Calculated properties

We ran G0W0 with the Bethe-Salpeter equation (from r²SCAN) on Mg3TeO6 (R-3) (remark: estimated for the indirect exciton, with the direct one at 5.75 eV) and found that its calculated Eg^opt (G0W0+BSE) is 5.51 eV.